Electrons in Sc$_2$TeO$_6$ (space group P321) was studied in r²SCAN+SOC, where its highest power factor normalised by the relaxation time at 300 K equals 4.1 ×10¹⁰ W/(m K² s), its highest power factor normalised by the relaxation time at 600 K equals 11 ×10¹⁰ W/(m K² s) and its highest power factor normalised by the relaxation time at 900 K equals 20 ×10¹⁰ W/(m K² s).
Electrons in Cu$_2$HgGeTe$_2$Se$_2$ (space group C2) was studied in HSE06+SOC, where its (S²σ/τ)_max at T = 300 K subject to abs(S) ≥ 100 μV/K equals 3.1 ×10¹⁰ W/(m K² s).
Electrons in cubic Zn$_3$N$_2$ was studied in HSE06+SOC, where its highest power factor normalised by the relaxation time at 300 K equals 1.2 ×10¹⁰ W/(m K² s), its highest power factor normalised by the relaxation time at 600 K equals 3.3 ×10¹⁰ W/(m K² s) and its highest power factor normalised by the relaxation time at 900 K equals 6.0 ×10¹⁰ W/(m K² s).
Within HSE06+SOC, holes in Mg$_2$CdTeSe$_2$ (space group Cmc2$_1$) is found to have a highest power factor normalised by the relaxation time at 300 K of 7.3 ×10¹⁰ W/(m K² s), a highest power factor normalised by the relaxation time at 600 K of 16 ×10¹⁰ W/(m K² s) and a highest power factor normalised by the relaxation time at 900 K of 21 ×10¹⁰ W/(m K² s).
Within HSE06+SOC, holes in Pb2VO2F5 (space group P-1) is found to have a highest power factor normalised by the relaxation time at 300 K of 9.1 ×10¹⁰ W/(m K² s), a highest power factor normalised by the relaxation time at 600 K of 17 ×10¹⁰ W/(m K² s) and a highest power factor normalised by the relaxation time at 900 K of 21 ×10¹⁰ W/(m K² s).
Holes in Sr$_3$CaO$_4$ (space group Pm$\bar{3}$m) was studied in HSE06+SOC, where its highest power factor normalised by the relaxation time at 300 K equals 36 ×10¹⁰ W/(m K² s), its highest power factor normalised by the relaxation time at 600 K equals 95 ×10¹⁰ W/(m K² s) and its highest power factor normalised by the relaxation time at 900 K equals 140 ×10¹⁰ W/(m K² s).
Within r²SCAN+SOC, holes in Cd$_2$SeS (space group P$\bar{4}$m2) is found to have a (S²σ/τ)_max at T = 300 K subject to abs(S) ≥ 100 μV/K of 8.3 ×10¹⁰ W/(m K² s).
Electrons in Li$_2$O$_2$ (space group C2/m) was studied in r²SCAN+SOC, where its highest power factor normalised by the relaxation time at 300 K equals 9.7 ×10¹⁰ W/(m K² s), its highest power factor normalised by the relaxation time at 600 K equals 25 ×10¹⁰ W/(m K² s) and its highest power factor normalised by the relaxation time at 900 K equals 43 ×10¹⁰ W/(m K² s).
Within r²SCAN+SOC, holes in Bi$_3$ScS$_6$ (space group R$\bar{3}$) (remark: The undoped crystal's own electrons and holes change the coefficient by 10 μV/K or more up to 10¹⁸ per cm³ at 900 K, and the second set's often at heavier doping and lower temperature too. Those values hang on the gap, and on giving electrons and holes the same relaxation time. r2SCAN usually makes a gap too narrow. HSE06 gives these bands a gap of 1.78 eV) is found to have a highest power factor normalised by the relaxation time at 300 K of 20 ×10¹⁰ W/(m K² s), a highest power factor normalised by the relaxation time at 600 K of 25 ×10¹⁰ W/(m K² s) and a highest power factor normalised by the relaxation time at 900 K of 27 ×10¹⁰ W/(m K² s).
Within r²SCAN+SOC, holes in LaY$_2$ScSe$_6$ (space group R3) is found to have a (S²σ/τ)_max at T = 300 K subject to abs(S) ≥ 100 μV/K of 6.2 ×10¹⁰ W/(m K² s).
Electrons in BaGeTeO$_6$ (space group P312) was studied in r²SCAN+SOC, where its highest power factor normalised by the relaxation time at 300 K equals 2.9 ×10¹⁰ W/(m K² s), its highest power factor normalised by the relaxation time at 600 K equals 7.9 ×10¹⁰ W/(m K² s) and its highest power factor normalised by the relaxation time at 900 K equals 14 ×10¹⁰ W/(m K² s).
Within HSE06+SOC, electrons in hexagonal Rb$_3$Sb (space group P6$_3$/mmc) is found to have a highest power factor normalised by the relaxation time at 300 K of 1.6 ×10¹⁰ W/(m K² s), a highest power factor normalised by the relaxation time at 600 K of 4.3 ×10¹⁰ W/(m K² s) and a highest power factor normalised by the relaxation time at 900 K of 8.0 ×10¹⁰ W/(m K² s).